formula & space group & case & theory & remark & result \\
\hline
hafnium germanate & I4$_{1}$/amd, no. 141 & temperature: 300 & Boltzmann equation in PET-MAD, on a structure that the potential relaxed and DFT didn't & - & coherence fraction κ$_{C}$/κ$_{L}$ at 300 K (MLIP, BTE) 2.29 %; fractional four-phonon scattering rate Γ$_{4}$/Γ$_{tot}$ of heat-carrying phonons at 300 K from the Boltzmann transport equation (BTE) using an ML interatomic potential 3.8 %; phonon mean free path at which the normalized cumulative κ$_{L}$ reaches 0.5 (BTE with an MLFF, T = 300 K) 52.6 nm; κ$_{lat}$ (a axis, 300 K, MLIP-BTE) 12.60 W/(m·K); κ$_{lat}$ along the b axis at 300 K from the phonon Boltzmann equation with a machine-learned potential 12.60 W/(m·K); κ$_{L}$,c(300 K) from MLIP + phonon BTE 16.57 W/(m·K) \\
Ba$_{2}$Ag$_{2}$HfSe$_{5}$ & C2/m, no. 12 & - & r2SCAN with spin–orbit coupling & The undoped crystal's own electrons and holes change the coefficient by 10 μV/K or more up to 10¹⁸ per cm³ at 600 K and up to 10¹⁹ at 900 K, and the second set's often at heavier doping and lower temperature too. Those values, of which some even have their sign reversed, hang on the gap, and on giving electrons and holes the same relaxation time. r2SCAN usually makes a gap too narrow. HSE06 gives these bands a gap of 0.85 eV & intrinsic electrical conductivity in the most conductive direction divided by the relaxation time at 300 K 0.00061 ×10¹⁸ per Ω m s; intrinsic electrical conductivity in the most conductive direction divided by the relaxation time at 600 K 0.12 ×10¹⁸ per Ω m s; intrinsic electrical conductivity in the most conductive direction divided by the relaxation time at 900 K 0.88 ×10¹⁸ per Ω m s; second-largest eigenvalue of the σ/τ tensor at zero doping and 300 K 0.00019 ×10¹⁸ per Ω m s; second-largest eigenvalue of the σ/τ tensor at zero doping and 600 K 0.033 ×10¹⁸ per Ω m s; second-largest eigenvalue of the σ/τ tensor at zero doping and 900 K 0.22 ×10¹⁸ per Ω m s \\
LaCrO4(OH) & P21/c & - & r2SCAN with spin–orbit coupling & - & valence-band spin splitting Δ$_{v}$ 0.00 meV; valence-band spin-splitting coefficient α 0.00 eV Å; conduction-band spin splitting 0.00 meV; conduction-band spin-splitting coefficient α 0.00 eV Å \\
Sc$_{2}$PbSnO$_{6}$ & R3, no. 146 & - & DFT (LDA) & - & average volume per atom 12.7 Å^3/atom \\